Calculated properties

NiKO2 (P-1, #2) by r2SCAN+U -> site magnetic moment (max.) 0.92 Bohr magnetons, magnetisation μ0M 0.00 T, energy gain of the FM state over the most stable alternative spin configuration -19 meV per magnetic atom
NbHf2O6 (P2_1/c, #14) by r²SCAN (remark: the magnetic order is undecided) -> site magnetic moment (max.) 0.47 Bohr magnetons
Ti3LaO6 (P2_1/c, #14) by r2SCAN+U -> site magnetic moment (max.) 0.68 Bohr magnetons, magnetisation μ0M 0.00 T, energy gain of the FM state over the most stable alternative spin configuration -42 meV per magnetic atom
Ni2CuBiO6 (P-1, #2) by r2SCAN+U+rVV10 -> site magnetic moment (max.) 1.60 Bohr magnetons, magnetisation μ0M 0.11 T, energy gain of the FM state over the most stable alternative spin configuration -19 meV per magnetic atom
BaLaO2 (P63/mmc) by r²SCAN -> site magnetic moment (max.) 0.15 Bohr magnetons, magnetisation μ0M 0.00 T, magnitude of the spin polarisation of the Fermi-level density of states 0.00 %, energy gain of the FM state over the most stable alternative spin configuration -6 meV per magnetic atom
FeCdO4 (P2/c, #13) by r²SCAN -> site magnetic moment (max.) 2.12 Bohr magnetons, magnetisation μ0M 0.00 T, energy gain of the FM state over the most stable alternative spin configuration -74 meV per magnetic atom
RuTe7S4O28 (P1, #1) by r2SCAN+rVV10 (remark: the magnetic order is undecided) -> site magnetic moment (max.) 1.07 Bohr magnetons, magnetisation μ0M 0.04 T, energy gain of the FM state over the most stable alternative spin configuration 0.0 meV per magnetic atom
FeBaTe3 (Cmce, #64) by r²SCAN -> site magnetic moment (max.) 3.32 Bohr magnetons, magnetisation μ0M 0.00 T, magnitude of the spin polarisation of the Fermi-level density of states 0.00 %, energy gain of the FM state over the most stable alternative spin configuration -163 meV per magnetic atom